DFT results

DFT-r2SCAN run on Au3Ca2CuSn4 (space group No. 115) finished: reflectance (450 nm) = 49 %, reflectance (550 nm) = 46 %, reflectance (633 nm) = 45 %, reflectance (650 nm) = 46 %
DFT-r2SCAN run on YScRhPt (space group P4mm) finished: interband ε2 (0.5 eV) = 51, interband ε2 (0.75 eV) = 28, interband ε2 (1 eV) = 25, interband ε2 (1.25 eV) = 18, interband ε2 (1.5 eV) = 15, interband ε2 (2 eV) = 9.2
DFT-r2SCAN run on Cu2ScAlO4 (space group P-3m1), at 300 K finished: lattice thermal conductivity within one 100 nm grain (a) = 10 W/(m K), lattice thermal conductivity within one 100 nm grain (b) = 10 W/(m K), lattice thermal conductivity within one 100 nm grain (c) = 13 W/(m K)
phonons at Γ and the response to a field (r2SCAN+rVV10) run on AsInSeZn (space group No. 31), temperature: 600, bands: hse06, carriers: holes, doping: 19 finished: static permittivity, as AMSET was given it = 12.2, polar phonon's effective energy = 28 meV
DFT-HSE06 run on Cr8Hf2NbTa (space group No. 115) finished: density of states within about 0.4 eV of the Fermi level = 0.406 states/eV per atom
PET-MAD-S 1.6 (machine-learned potential) run on AsBiLa3Sb (space group No. 15) (remark: without LO-TO splitting) finished: highest zone-center phonon = 138 cm-1
DFT-r2SCAN run on Fe4NbTi(110) (space group No. 216), terminated by half a plane of Fe over TiNbFe2 finished: mean surface energy = 2.68 J/m², mean tensile surface stress averaged over directions = 1.7 N/m
DFT-r2SCAN run on F4O2OsTl2 (space group No. 12) finished: distance to the next valence band = 1.27 eV
r2SCAN+rVV10 with HSE06 band edges run on P42/mnm MgF2(101) on Pbcn AlTaO4(001) finished: valence offset (film less substrate) = -2.50 eV, conduction offset (film less substrate) = 2.15 eV
r2SCANh+SOC run on I4In2Sn (space group No. 12), at a pressure of 1 GPa finished: calculated band gap = 1.29 eV
r2SCAN + spin-orbit coupling run on chalcopyrite zinc silicon arsenide finished: undoped carriers of each sign (900 K) = 1.4e+16 per cm³
DFT-r2SCAN run on Ba2UN3 (space group C2/c) finished: volume = 18.8 Å³/atom
DFT-r2SCAN run on Co2Ni (space group Cmcm) finished: mean Bader charge (Co) = 0.08 e, mean Bader charge (Ni) = -0.16 e
DFT-r2SCAN run on CdMg3P3Rb (space group No. 25) finished: elastic Debye temperature = 270.1 K
r2SCAN+rVV10 run on La4S3Sb (space group No. 47) finished: resistivity times mean free path along worst axis = 27.0 ×10⁻¹⁶ Ω m²
DFT-r2SCAN run on HfZr2Ni3PdAs4 (space group Pm) finished: plasma frequency = 1.01 eV, rms Fermi velocity = 2.39 ×10⁵ m/s, resistivity times mean free path = 124 ×10⁻¹⁶ Ω m², lowest plasma frequency = 0.79 eV, highest plasma frequency = 1.15 eV, resistivity times mean free path along best axis = 93.1 ×10⁻¹⁶ Ω m²
r2SCAN with HSE06 band edges run on alpha-zinc metaphosphate, N_O, Wyck. 8f, x/a = 0.15, y/b = 0.49, z/c = 0.46 (remark: further charges may be stable) finished: emission width at 300 K (electron capture at charge 0) = 0.89 eV
DFT-r2SCAN run on α-triphosphorus pentanitride (space group No. 15), 300 K finished: lattice thermal conductivity within one 100 nm grain (a) = 9.5 W/(m K), lattice thermal conductivity within one 100 nm grain (b) = 5.9 W/(m K), lattice thermal conductivity within one 100 nm grain (c) = 8.2 W/(m K)
DFT-r2SCAN run on Al2MnPu (space group No. 63) finished: shear modulus = 43 GPa, Young's modulus = 108 GPa
r2SCAN+rVV10 run on MgTe2 (space group Pnnm) finished: bulk over shear modulus = 2.10, longitudinal sound speed = 3.67 km/s, transverse sound speed = 1.98 km/s, mean sound speed = 2.21 km/s, Debye temperature = 212 K, minimum lattice thermal conductivity = 0.44 W/(m K)
DFT (LDA) run on Mg4Se3Te (space group No. 8), +0.5% [010] uniaxial strain finished: energy relative to the unstrained cell = 0.079 meV/atom, uniaxial stress, positive in tension = 0.186 GPa
DFT-PBEsol run on V7CrGa4N4 (space group P63mc) finished: density = 6.84 g/cm³, energy above competing phases = 16 meV/atom, states at Fermi level = 0.83 per eV per atom
MACE-MPA-0 (machine-learned potential) run on HfIrRuSi2 (space group No. 119) finished: shear modulus (Hill average) = 81.40 GPa, Young's modulus (Hill average) = 218.5 GPa, elastic constant C11 = 333.8 GPa, elastic constant C12 = 173.3 GPa, elastic constant C13 = 170.2 GPa, elastic constant C33 = 383.6 GPa
DFT-r2SCAN run on Hf3GeO8 (space group P-43m), (110) surface, ending in HfGeO4 over 2 O, from the bulk band edges finished: surface ionization energy = 7.06 eV
DFT-r2SCAN run on Y2BiOsO8 (space group Cmmm) finished: magnetisation = 0.056 T, spin polarisation at Fermi level = 79 %
DFT-r2SCAN run on AlBMn (space group No. 12) finished: shear modulus = 133 GPa, Young's modulus = 305 GPa
r2SCAN+rVV10 run on Sr12P6O (space group R-3) finished: energy above hull = 121 meV/atom, cohesive energy = 3.73 eV/atom, density = 3.44 g/cm³
DFT-r2SCAN run on ZrPd7 (space group I4/mmm) finished: unscreened plasma energy of free electrons = 4.31 eV, least unscreened plasma energy over polarisations = 3.66 eV, lowest plasmon = 8.62 eV, plasmonic quality −ε1/ε2 at 633 nm = 0.13, sunlight absorbed by an opaque piece = 37 %, daylight through a 10 nm film = 16 %
DFT-r2SCAN run on Co3Pt5 (space group No. 65) finished: rms displacement at 298 K (Co, a) = 0.066 Å, rms displacement at 298 K (Co, b) = 0.078 Å, rms displacement at 298 K (Co, c) = 0.076 Å, rms displacement at 298 K (Pt, a) = 0.066 Å, rms displacement at 298 K (Pt, b) = 0.059 Å, rms displacement at 298 K (Pt, c) = 0.060 Å
DFT-HSE06 run on WV2C2Si (space group P63/mmc) finished: volume = 10.9 Å³/atom
DFT-r2SCAN run on K2PtS2 (space group No. 71), 300 K finished: cubic forces at classical thermal displacements percent of harmonic = 20, four phonon percent of heat carrying phonons scattering = 12, tunnelling percent of conductivity = 3
DFT-r2SCAN run on IrLa2Sn (space group No. 63) finished: plasma frequency = 3.39 eV, rms Fermi velocity = 5.20 ×10⁵ m/s, resistivity times mean free path = 24.9 ×10⁻¹⁶ Ω m², lowest plasma frequency = 1.98 eV, highest plasma frequency = 4.28 eV, resistivity times mean free path along best axis = 19.4 ×10⁻¹⁶ Ω m²